Calculated properties

## C16H13N3O4S2 (P-1)
r2SCAN+rVV10 results
density of states effective mass for electrons: 12 m_0
N_c at 300 K: 1.1e+21 cm⁻³
ΔE to next CB: 0.00 eV
hole effective mass m_p*: 5.9 m_0
valence-band density-of-states effective mass: 6.6 m_0
valence-band effective DOS at 300 K: 4.2e+20 cm⁻³

## Fe3Sb2O4Br4 (Cmce)
r2SCAN+U+rVV10 results
hole mass along the a-axis: 24 m_0

## AgAl3As2Se2 (P-4m2)
PBEsol, with the gap widened to HSE06's results
ion-clamped dielectric constant (E_g increased to the HSE06 value): 6.9
static dielectric constant ε_0 with a scissor correction to the HSE06 gap: 9.1

## Mg3ZnN (Pm-3m)
r²SCAN results
remark: metallic, and in good metals electrons carry most of the heat
electronic thermal conductivity at 300 K from the Wiedemann–Franz law (PBEsol): 33 W m⁻¹ K⁻¹
B/G ratio: 1.42
speed of sound (longitudinal): 6.81 km s⁻¹
shear-wave speed c_s: 4.10 km s⁻¹
average sound velocity: 4.54 km s⁻¹
Debye characteristic temperature: 544 K
minimum phonon thermal conductivity: 1.4 W m⁻¹ K⁻¹

## MgPdPtAl (F-43m)
r²SCAN results
absorption cross section per unit volume of a small sphere in water from 400 to 700 nm: 34 μm²/μm³
absorption cross section per unit volume of a small sphere in water from 700 to 1350 nm: 1.9 μm²/μm³

## SrPd2In (P63/mmc)
GGA-PBEsol results
minimum optical phonon frequency ω_min at the Γ point (imaginary modes negative): 38.58 1/cm

## K2CoPt2S4 (C2/m)
r²SCAN results
magnitude of m_s(Co) with SOC: 1.02 Bohr magnetons

## Ba2LaAg5S6 (C2/m), point defect Zr_La, in the growth that favours it most
r2SCAN with HSE06 band edges results
remark: further charges may be stable
formation energy with the Fermi level at midgap: 0.74 eV

## RbMgAsO4·6H2O (Pmn21)
HSE results
calculated E_g^dir: 6.38 eV
calculated E_g (with SOC): 6.32 eV

## Ni6Ag3Zn2In13 (P3m1)
r²SCAN results
energy above the convex hull of competing phases: 36 meV atom⁻¹

## Ta(110) deposited on Dy2O3(110)
r2SCAN+rVV10 results
remark: this method failed a lab check: work of separation
work of separation W_sep: 1.79 J/m^2

## La5Sb2AsN (P4/mmm)
r2SCAN+rVV10 results
resistivity × MFP, worst axis: 66.8 ×10⁻¹⁶ Ω m²

## In2BP3 (I-4m2), -3.6% biaxial strain in the (001) plane, other dimensions held
HSE results
calculated lowest direct bandgap: 0.846 eV

## Sn15RuTe16 (R3m)
r2SCAN+rVV10 results
shear elastic modulus: 23 GPa
Young's modulus of elasticity: 58 GPa

## YIr3Ga2(10-11) (P6/mmm)
r²SCAN results
specific surface energy: 1.84 J/m^2

## NaMnBr2Cl (Cmcm)
r2SCAN+U+rVV10 results
density of states effective mass for electrons: 6.3 m_0
N_c at 300 K: 4e+20 cm⁻³
energy difference from the first conduction band to the next with the same spin: 0.00 eV
hole effective mass m_p*: 1.8 m_0
valence-band density-of-states effective mass: 6.5 m_0
valence-band effective DOS at 300 K: 4.1e+20 cm⁻³

## ErNiRh2B (P4/mmm)
r²SCAN results
mass per unit volume: 10.78 g/cm³
energy above the convex hull of competing phases: -31 meV atom⁻¹
total DOS at the Fermi energy: 0.05 per eV per atom

## HfS2 (Fd-3m), holes
r2SCAN+SOC results
remark: The undoped crystal's own electrons and holes change the coefficient by 10 μV/K or more up to 10¹⁸ per cm³ at 900 K, and the second set's often at heavier doping and lower temperature too. Those values hang on the gap, and on giving electrons and holes the same relaxation time. r2SCAN usually makes a gap too narrow. HSE06 gives these bands a gap of 1.37 eV
peak thermoelectric power factor per relaxation time at 300 K: 10 ×10¹⁰ W/(m K² s)
peak thermoelectric power factor per relaxation time at 600 K: 32 ×10¹⁰ W/(m K² s)
peak thermoelectric power factor per relaxation time at 900 K: 54 ×10¹⁰ W/(m K² s)

## CaNi2Si (P63/mmc)
r²SCAN results
mean on-site force constant Φ_ii of Ca: 61 N/m
mean on-site force constant Φ_ii of Ni: 151 N/m
mean on-site force constant Φ_ii of Si: 154 N/m

## Y2O (P-3m1)
GGA-PBEsol results
mean atomic volume: 19.9 A^3/atom

## Ca3BiP (Pnma)
r2SCAN+rVV10 results
B_0: 41 GPa

## Mg(NH3)2I2 (C2/m)
r2SCAN+rVV10 results
formation energy: -0.72 eV atom⁻¹

## Sc5Mo2 (I4/mmm)
r²SCAN results
⟨q_Bader⟩(Mo): -1.10 e

## HfTi2Bi (P4/mmm)
r²SCAN results
remark: The state that began with all its spins parallel has moments of quite other sizes, and lies 64 meV per spin above this order in r2SCAN, which is far less than in the model. So its spins don't follow the model, and none of these values can be relied on
avg. spin mag. moment per Ti (own + induced): 1.42 Bohr magnetons